First-principles data

Within PET-MAD-S 1.6 (machine-learned potential), CsTlAs2F12 (P-1) is found to have a unit cell volume (16 atoms) of 256.8 Å³.
Within PET-OMat-S (machine-learned potential), orthorhombic PtSi (Pnma) is found to have a unit cell volume (8 atoms) of 122.5 Å³.
CaAuAs (I41md) was studied in mBEEF, where its unit cell volume equals 276.3 Å³, its number of atoms in the cell equals 12 and its volume per atom equals 23.02 Å³.
Within HSE06+D3, NbS3-I (P-1) is found to have a unit cell volume of 304.6 Å³, a number of atoms in the cell of 16 and a volume per atom of 19.04 Å³.
Within PET-MAD-S 1.6 (machine-learned potential), hcp silver (P63/mmc) is found to have a unit cell volume of 34.94 Å³, a number of atoms in the cell of 2 and a volume per atom of 17.47 Å³.
Within r2SCAN, LuIr2 (Fd-3m) is found to have a unit cell volume (Z = 8) of 415.7 Å³.
InAlN2 (R3m) was studied in RPBE, where its unit cell volume (hexagonal axes) equals 163.7 Å³ and its number of formula units Z equals 3.
Rb2Cd3SnP4 (P-3m1) was studied in HSE06+D3, where its unit cell volume equals 511.6 Å³ and its number of atoms in the cell equals 20.
Within PBE+D3(BJ), AuInAsBr (P3m1) is found to have a unit cell volume (Z = 1) of 120.7 Å³.
LaRh2Si2 (I4/mmm) was studied in r2SCAN, where its unit cell volume (Z = 2) equals 176.2 Å³.
Within r2SCAN+D3(BJ)-ATM, Li2In2SiS6 (Cc) is found to have a unit cell volume (Z = 4) of 959.5 Å³.
Nb2CrN3 (P-6m2) was studied in r2SCAN, where its unit cell volume (Z = 2) equals 120.0 Å³ and its volume per atom equals 9.997 Å³.
NbMn2Co4Al (P4/mmm) was studied in r2SCAN, where its unit cell volume equals 98.88 Å³ and its number of atoms in the cell equals 8.
Within r2SCAN+rVV10, RhTaMoO7 (P21) is found to have a unit cell volume of 458.8 Å³, a number of formula units Z of 4 and a volume per atom of 11.47 Å³.
Within SCAN, PbFCl-type SrFCl is found to have a unit cell volume (Z = 2) of 118.0 Å³ and a volume per atom of 19.66 Å³.
Within r2SCAN, rock salt magnesium sulfide is found to have a unit cell volume (Z = 4) of 140.2 Å³ and a volume per atom of 17.52 Å³.
Within r2SCAN, TiWRu6Al4 (Pmmm) is found to have a unit cell volume (12 atoms) of 165.5 Å³.
Within r2SCAN, Pt5TiGe3 (Amm2) is found to have a unit cell volume (18 atoms) of 288.0 Å³ and a volume per atom of 16.00 Å³.
Within HSE06, Ca3AuN (Pm-3m) is found to have a unit cell volume (Z = 1) of 112.8 Å³ and a volume per atom of 22.55 Å³.
Within r2SCAN, KIF5(HF2) (Amm2) is found to have a unit cell volume of 293.8 Å³, a number of formula units Z of 2 and a volume per atom of 14.69 Å³.
Within r2SCAN+rVV10, Ni3HgN (Pm-3m) is found to have a unit cell volume of 55.75 Å³ and a number of formula units Z of 1.
Within r2SCAN, NaBi3O4Br2 (Cmcm) is found to have a unit cell volume of 788.4 Å³, a number of formula units Z of 4 and a volume per atom of 19.71 Å³.
Within r2SCAN+rVV10, Cs4In3AlTe8 (Cc) is found to have a unit cell volume of 2685 Å³ and a number of atoms in the cell of 64.
Sr2LaRuO6 (R-3) was studied in SevenNet-l3i5 (machine-learned potential), where its unit cell volume (hexagonal axes) equals 455.0 Å³ and its number of atoms in the cell equals 30.
Within r2SCANh, RhTa7Nb7TcO40 (Cm) is found to have a unit cell volume of 1979 Å³, a number of formula units Z of 2 and a volume per atom of 17.67 Å³.
CuBe2GaSe4 (I-42m) was studied in r2SCAN, where its unit cell volume (16 atoms) equals 310.6 Å³.
Within rev-vdW-DF2, NdAlGe (I41md) is found to have a unit cell volume (Z = 4) of 265.0 Å³ and a volume per atom of 22.08 Å³.
Within PBE, MgCdS2 (P3m1) is found to have a unit cell volume of 98.22 Å³ and a number of formula units Z of 1.
Within PBEsol, In2AlBN4 (I-4) is found to have a unit cell volume of 177.3 Å³, a number of formula units Z of 2 and a volume per atom of 11.08 Å³.
FrOsF6 (R-3) was studied in HISS, where its unit cell volume (hexagonal axes) equals 488.2 Å³ and its number of formula units Z equals 3.
Zn5S2Se2Te (I-4m2) was studied in PBEsol, where its unit cell volume equals 441.3 Å³ and its number of formula units Z equals 2.
Within r2SCAN, BaSr5Sn2Te8 (Amm2) is found to have a unit cell volume of 1211 Å³, a number of atoms in the cell of 32 and a volume per atom of 37.86 Å³.